Simulation summary

## amorphous Al42Zn28Si24P6 oxide
r²SCAN with HSE06's shift results
remark: a learned potential made the glass
calculated band gap energy by the Tauc method: 4.753 eV
n(633 nm): 1.656

## CoSc2La (space group C2/m, monoclinic)
DFT (r2SCAN) results
maximum spin moment within an atomic sphere: 1.03 μ_B

## CuP2Se (space group Pbca, orthorhombic), substitutional I on the Se site
r²SCAN+rVV10 with HSE06 band edges results
no. of unpaired electrons for defect charge +1: 0.00
no. of unpaired electrons for defect charge 0: 1
no. of unpaired electrons for defect charge -1: 0.00

## Mn12YC6 (space group R-3m, rhombohedral)
DFT (r2SCAN) results
dNN(Mn–C): 2.03 Å
dNN(Y–C): 2.98 Å

## WTi (space group Fd-3m, cubic)
DFT (r2SCAN) results
optical reflectivity R at 450 nm: 47 %
optical reflectivity R at 550 nm: 49 %
optical reflectivity R at 633 nm: 53 %
optical reflectivity R at 650 nm: 53 %

## Sr13Rh2 (space group P-1), (111) surface, ending in Sr over Sr, Sr, Sr, Sr, Sr and Rh
DFT (r2SCAN) results
direction-averaged surface stress (tensile positive): 0.1 N/m

## NaY(BH4)4 (space group C2221)
hybrid DFT (HSE06) results
calculated energy band gap: 7.22 eV

## NiTi2As (space group P21/m, monoclinic)
DFT (r2SCAN) results
compression modulus: 158 GPa

## Al4GaCu3La2 (space group P-4m2, tetragonal)
DFT (r2SCAN) results
remark: metallic, and in good metals electrons carry most of the heat
bulk modulus divided by modulus of rigidity: 1.80
longitudinal sound velocity: 5.21 km s⁻¹
transverse speed of sound: 2.94 km s⁻¹
average acoustic velocity: 3.27 km s⁻¹
Debye characteristic temperature: 365 K
κph,min: 0.87 W m⁻¹ K⁻¹

## Sc2TeO6 (space group P42/mnm), interstitial Te
r²SCAN with HSE06 band edges results
remark: further charges may be stable
(6+/4+) defect level above the top of the valence band: 0.64 eV
(6+/4+) defect level below the bottom of the conduction band: 3.70 eV
(4+/2+) defect level above the top of the valence band: 2.03 eV
(4+/2+) defect level below the bottom of the conduction band: 2.31 eV

## chalcopyrite ZnSiAs2 (space group I-42d)
DFT (r2SCAN) results
static εr: 12.6

## SrHgTc2O8 (space group P-3m1)
r²SCAN+rVV10 results
E_above_hull: 84 meV/atom
cohesive energy: 4.96 eV per atom
density ρ: 3.93 g/cm3
DFT+SOC formation energy: -1.721 eV per atom

## ordered CuBS1.5Se0.5 (space group C2, monoclinic), -2% isotropic strain within the (001) plane
DFT (r2SCAN) results
energy relative to the unstrained structure: 8.038 meV/atom
⟨σ∥⟩ (tension positive): -4.446 GPa

## Cd3Zn2STe4 (space group R3m)
PET-OMAD-S+D3(BJ) (machine-learned potential) results
frequency of the lowest Γ-point optical mode (negative values denote imaginary frequencies): 20.41 cm-1
mean phonon thermal conductivity κph at a temperature of 300 K: 2.340 W m⁻¹ K⁻¹
κL (⊥ c, 300 K): 2.729 W m⁻¹ K⁻¹
c-axis lattice thermal conductivity at 300 K: 1.560 W m⁻¹ K⁻¹
directionally averaged lattice thermal conductivity at 300 K without isotope scattering: 2.374 W m⁻¹ K⁻¹

## PaPdRbTe3 (space group Cmcm, orthorhombic)
r²SCAN+rVV10 results
total magnetic moment per atom: 0.00 μB/atom

## PdTiBaAs2 (space group I-4m2, tetragonal)
DFT (r2SCAN) results
shear modulus μ: 29.3 GPa
elastic modulus (E): 76.6 GPa
negative ratio of transverse to axial strain: 0.31
density ρ: 6.36 g/cm3
bulk modulus −V(∂P/∂V): 65.2 GPa
A^U: 0.26

## VTiH4 (space group P4/mmm, tetragonal)
DFT (r2SCAN) results
optical reflectivity R at 450 nm: 45 %
optical reflectivity R at 550 nm: 51 %
optical reflectivity R at 633 nm: 54 %
optical reflectivity R at 650 nm: 54 %

## AlSb (110) [F-43m] deposited on MoO3 (100) [Pnma]
r²SCAN+rVV10 results
interfacial work of separation: 0.97 J m⁻²
minimum atom–atom distance between film and substrate: 1.72 Å
interfacial dipole: -2.17 eV

## SnMn2CrN (space group P4/mmm, tetragonal)
DFT (r2SCAN) results
density of electronic states at εF: 0.30 per eV per atom

## RhCo4Zr (space group F-43m, cubic)
DFT (r2SCAN) results
Zr magnetic moment: -0.35 μ_B
Co magnetic moment: 1.88 μ_B
Rh magnetic moment: 0.73 μ_B

## SnCdSbP (space group I212121, orthorhombic)
HSE06 with spin–orbit coupling results
undoped electrical conductivity over relaxation time at 300 K: 0.0024 ×10¹⁸ per Ω m s
undoped electrical conductivity over relaxation time at 600 K: 0.11 ×10¹⁸ per Ω m s
undoped electrical conductivity over relaxation time at 900 K: 0.50 ×10¹⁸ per Ω m s

## ordered CuInS1.5Te0.5 (space group C2, monoclinic), shear strain of +3.6% between the [100] and [010] directions
PET-MAD-S 1.6+D3(BJ) (machine-learned potential) results
frequency of the lowest Γ-point optical mode (negative values denote imaginary frequencies): 58.55 cm-1

## GaZnSr (space group P63/mmc, hexagonal)
DFT (r2SCAN) results
frequency of the lowest Γ-point optical mode (negative values denote imaginary frequencies): 74.24 cm-1

## BeCdSn2SbAs3 (space group Cm)
DFT (PBEsol) results
average volume per atom: 26.1 Å^3/atom